crystal; symmetry; method; absorptive part of the interband relative permittivity at 0.5 eV; absorptive part of the interband relative permittivity at 0.75 eV; absorptive part of the interband relative permittivity at 1 eV; absorptive part of the interband relative permittivity at 1.25 eV; absorptive part of the interband relative permittivity at 1.5 eV; absorptive part of the interband relative permittivity at 2 eV
Sc2AlB6; P6/mmm; r2SCAN; 53; 34; 19; 14; 10; 6.3
BaPd; Cmcm, no. 63; r2SCAN; 30; 25; 25; 23; 15; 12